DFT results

crystal; symmetry; method; remark; result
trigonal W2Al; P-3m1, no. 164; HISS+SOC; -; cell volume V (3 atoms) 45.94 Å³
MnAl2O4 spinel; Fd-3m; revPBE+D3; D3 may have made this false; cell volume V (56 atoms) 552.7 Å³
hexagonal LaZnGe; P63/mmc, no. 194; DFT (r2SCAN); -; "cell volume V 278.0 Å³; number of formula units Z 4"
Si3GeC2; Cc; DFT (PBEsol); -; "cell volume V 316.7 Å³; number of formula units Z 4"
trigonal HfTi2MoN4; P3m1, no. 156; PET-MAD-S 1.6 (machine-learned potential); -; "cell volume V 80.51 Å³; number of atoms in the cell 8"
Y2InN3; I4/mmm; DFT (PBEsol); -; cell volume V (Z = 2) 165.6 Å³
monoclinic Li2H4O2BrCl; P21/m, no. 11; SevenNet-0 (machine-learned potential); -; "cell volume V 246.8 Å³; number of formula units Z 2"
tetragonal AgAl3; P4/nmm, no. 129; DFT (PBEsol); -; cell volume V (Z = 2) 130.2 Å³
MnTi5Se10; P-1; DFT (r2SCAN); -; "cell volume V 348.5 Å³; number of formula units Z 1; volume per atom 21.78 Å³"
Li2HgSiS3Se; P1; hybrid DFT (HSE06); -; cell volume V (Z = 1) 173.8 Å³
tetragonal CeRu2As2; I4/mmm, no. 139; DFT (PBEsol); -; cell volume V (Z = 2) 175.1 Å³
orthorhombic TiTaGe2Si2; F222, no. 22; PET-MAD-S 1.6 (machine-learned potential); -; cell volume V (Z = 4) 357.8 Å³